First-principles data

Na2BaS2 in P-3m1, (01-13) surface by DFT (r2SCAN) → surface energy 0.40 J m-2
LaPdAuGe2 in P4/nmm, (100) surface, 8.8 Å film by PET-MAD-S 1.6 (machine-learned potential) → surface energy 1.05 J m-2
Ag3SbSe2S2 in No. 5, (001) face by r2SCAN+rVV10 → surface energy 0.39 J m-2
BiInS2 in No. 12, (001) face, terminated by a half-occupied layer of In over S by r2SCAN+rVV10 → surface energy 0.58 J m-2
Y2Pt2Bi in No. 127, (100) face, 7.9 Å slab by AM05 (remark: doubtful: it includes the strain energy of another functional's geometry) → surface energy 1.37 J m-2
Ca3IrIn3Ge2 in P-62m, (10-10) surface, 12.6 Å film by DFT (r2SCAN) → surface energy 0.94 J m-2
Ba2CrOsO6 in No. 225, (110) face by DFT (r2SCAN) → surface energy 1.41 J m-2
BaEuO2 in No. 166, (0001) face by DFT (r2SCAN) → surface energy 0.72 J m-2
RbAuC2 in No. 123, (110) face, 15.8 Å slab by DFT (r2SCAN) → surface energy 0.16 J m-2
Rb2BrCl5 in No. 26, (011) face by r2SCAN+rVV10 → surface energy 0.24 J m-2
Sr4CaO5 in I4/m, (001) surface by r2SCAN+rVV10 → surface energy 0.77 J m-2
Mg2Pd5Al in Pbam, (100) surface, 8.1 Å film by PET-OMat-S (machine-learned potential) → surface energy 1.38 J m-2
EuFCl in No. 129, (100) face, 4.0 Å slab by DFT (r2SCAN) → surface energy 0.39 J m-2
C8N2F4 in No. 19, (011) face by r2SCAN+rVV10 → surface energy 0.13 J m-2
Mg2PtSi in P63/mmc, (10-11) surface, ending in Mg over MgSi by DFT (r2SCAN) → surface energy 1.07 J m-2
La4SbTe7 in No. 115, (111) face by DFT (r2SCAN) → surface energy 0.46 J m-2
RhCo2Ni2Al5 in No. 123, (110) face, 8.1 Å slab by DFT (r2SCAN) → surface energy 2.01 J m-2
SrAs2O6 in No. 162, (2-1-12) face by DFT (r2SCAN) → surface energy 0.83 J m-2
VO in No. 194, (20-21) face by DFT (r2SCAN) → surface energy 1.90 J m-2
Mg2Sc2Cu in No. 139, (110) face, 6.9 Å slab by DFT (r2SCAN) → surface energy 1.16 J m-2
ScAg2Sn in No. 123, (112) face by DFT (r2SCAN) → surface energy 1.00 J m-2
Ni3Sb in No. 221, (111) face, 4.2 Å slab by DFT-PBEsol → surface energy 1.34 J m-2
Hf3TaRu4 in No. 229, (321) face by DFT (r2SCAN) → surface energy 2.52 J m-2
YLuO3 in No. 161, (11-20) face, 5.7 Å slab by HSEsol (remark: doubtful: it includes the strain energy of another functional's geometry) → surface energy 1.28 J m-2
Co4InGe6 in I-42m, (001) surface, no spin by DFT (r2SCAN) → surface energy 1.02 J m-2
D019 Co3Pt in No. 194, (10-11) face, terminated by 2 Co over CoPt by DFT (r2SCAN) → surface energy 2.36 J m-2
HfZrO4 in No. 2, (1-11) face by DFT (r2SCAN) → surface energy 1.20 J m-2
AlB2-type UB2, (11-22) face by DFT (r2SCAN) → surface energy 2.66 J m-2
Pr2Fe2O3Te2 in I4/mmm, (001) surface by DFT (r2SCAN) (remark: may be polar) → surface energy 1.18 J m-2
KAg9Al2 in No. 141, (312) face by DFT (r2SCAN) → surface energy 0.83 J m-2
Ti3P in No. 86, (110) face, terminated by 2 Ti over TiP by DFT (r2SCAN) → surface energy 2.01 J m-2
LaCuOTe in No. 129, (102) face by DFT (r2SCAN) → surface energy 0.48 J m-2